DFT results

## NiAs-type titanium monosulfide (TiS)
DFT-PBEsol results
lowest zone-centre optic mode frequency (negative when imaginary): 255.4 1/cm
linear CTE α$_{avg}$ (300 K): 9.857 ppm/°C
linear thermal expansivity normal to the c-axis at 300 K: 13.45 ppm/°C
linear thermal expansivity along c at 300 K: 2.679 ppm/°C
mean Gruneisen parameter ⟨γ⟩ (300 K): 1.761
constant-pressure heat capacity (Cp) at 300 K: 44.40 J/(mol K)
measured: heat capacity = 48.1 J/(mol K) (298.15 K)

## Cu$_2$BaS$_2$ [No. 164]
a learned potential, quasi-harmonic to first order, at constant pressure, on a structure that the potential relaxed and DFT didn't results
molar heat capacity C$_p$ at 300 K using a machine-learning force field: 124.5 J/(mol K)